{"formula": "BaZrTeO6", "sg": "P-31c, #163", "case": "conduction-band electrons", "xc": "r²SCAN with spin–orbit coupling", "highest power factor over relaxation time (300 K) [×10¹⁰ W/(m K² s)]": 6.6, "highest power factor over relaxation time (600 K) [×10¹⁰ W/(m K² s)]": 16, "highest power factor over relaxation time (900 K) [×10¹⁰ W/(m K² s)]": 24}
{"formula": "Ba2In4GaSn3", "sg": "P-4m2, #115", "xc": "r²SCAN", "states at Fermi level with spin-orbit coupling [per eV per atom]": 0.28}
{"formula": "Ca2LaMoO6", "sg": "P-1", "xc": "r²SCAN+U", "elastic constant (C24) [GPa]": -2.5, "elastic constant (C25) [GPa]": -5.2, "elastic constant (C26) [GPa]": 4.7, "elastic constant (C34) [GPa]": -4.2, "elastic constant (C35) [GPa]": 6.3, "elastic constant (C36) [GPa]": 1.1}
{"formula": "PbBiO2Br", "sg": "I4mm, #107", "xc": "PET-OMAD-S (machine-learned potential)", "mean lattice thermal conductivity at 300 K [W/(m K)]": 3.544, "lattice thermal conductivity across the c axis at 300 K [W/(m K)]": 4.996, "lattice thermal conductivity along the c axis at 300 K [W/(m K)]": 0.638, "mean lattice thermal conductivity at 300 K with a single isotope of each element [W/(m K)]": 3.554}
{"formula": "Mg(SH)I", "sg": "P63mc, #186", "xc": "r²SCAN+rVV10", "mean electron mass [electron masses]": 0.49}
{"formula": "MgPtIn4", "sg": "Cmcm, #63", "xc": "r²SCAN", "reflectance (450 nm) [%]": 73, "reflectance (550 nm) [%]": 73, "reflectance (633 nm) [%]": 71, "reflectance (650 nm) [%]": 71}
{"formula": "La2Ni15Al2", "sg": "R-3m, #166", "xc": "r²SCAN", "magnetisation [T]": 0.26, "spin polarisation at Fermi level [%]": -39}
{"formula": "C7H3F2P", "sg": "P21/m, #11", "xc": "LDA", "remark": "doubtful", "hole mass (harmonic mean over directions) [m_e]": 4.576}
{"formula": "CaBiCrO5", "sg": "Pbca", "xc": "r²SCAN+U", "mean Bader basin volume (Ca) [Å³]": 11.9, "mean Bader basin volume (Bi) [Å³]": 21.2, "mean Bader basin volume (Cr) [Å³]": 7.6, "mean Bader basin volume (O) [Å³]": 15.2}
{"formula": "Zn2AsCl", "sg": "I-42d, #122", "xc": "HSE", "calculated least direct gap [eV]": 2.42}
{"formula": "Ba2CaS3", "sg": "Immm, #71", "xc": "HSE", "calculated smallest direct gap [eV]": 3.276}
{"formula": "Sc6IrBi2", "sg": "P-62m, #189", "case": "iridium-193 Mössbauer spectra", "xc": "r²SCAN", "isomer shift against Ir metal (Ir) [mm/s]": 2.44}
{"formula": "tri-α-PbO2-type ZnTa2O6", "case": "substitutional Cl impurity at the O site, defect on 8d at 0.22, 0.46, 0.57, under the growth conditions where it forms most easily", "xc": "r²SCAN with HSE06 band edges", "remark": "further charges may be stable", "formation energy with Fermi level at valence band top (charge +1) [eV]": -1.70}
{"formula": "ScIn2Al", "sg": "P4/mmm, #123", "xc": "PET-OMAD-S (machine-learned potential)", "bulk modulus [GPa]": 69}
{"formula": "LiLa2RuO6", "sg": "C2/m, #12", "xc": "GGA-PBEsol", "energy of formation [eV per atom]": -2.5}
{"formula": "ZrNb2W", "sg": "P4/mmm", "xc": "r²SCAN", "plasma frequency [eV]": 6.14, "rms Fermi velocity [×10⁵ m/s]": 4.36, "resistivity times mean free path [×10⁻¹⁶ Ω m²]": 6.49, "lowest plasma frequency [eV]": 5.21, "highest plasma frequency [eV]": 6.55, "resistivity times mean free path along best axis [×10⁻¹⁶ Ω m²]": 5.55}
{"formula": "K2PtSe2", "sg": "Immm", "xc": "GGA-PBEsol", "calculated band gap [eV]": 0.9}
{"formula": "CuGa2AsSe2", "sg": "I-4m2", "case": "holes", "xc": "HSE06 with spin–orbit coupling", "highest power factor over relaxation time (with a coefficient of at least 100 microvolt per K, 300 K) [×10¹⁰ W/(m K² s)]": 8.0}
{"formula": "BaAg2AsTe4", "sg": "I222, #23", "xc": "r²SCAN+rVV10", "states at Fermi level with spin-orbit coupling [per eV per atom]": 0.43}
{"formula": "CsYSeS", "sg": "P-3m1, #164", "xc": "r²SCAN+rVV10", "electron mass (in the ab plane) [m_e]": 0.48, "electron mass (along c) [m_e]": 0.56}
{"formula": "HfPdZnIn", "sg": "F-43m, #216", "xc": "r²SCAN", "permittivity at 633 nm (ε1)": -0.47, "permittivity at 633 nm (ε2)": 16}
{"formula": "Pm-3n Nb3Ge(111) on P-3m1 Ho2O2Se(0001)", "xc": "r²SCAN+rVV10", "shortest distance across [Å]": 2.09, "interface dipole [eV]": 0.73}
{"formula": "BaSrMgAs2", "sg": "Cmc21", "xc": "r²SCAN", "powder d [pm/V]": 10.7, "largest d with pump and harmonic polarised alike [pm/V]": 15.8, "Miller ratio [pm/V]": 0.033}
{"formula": "InSn", "sg": "P4/mmm, #123", "xc": "r²SCAN", "lowest optical phonon at the zone centre (negative if imaginary) [cm⁻¹]": -25.90}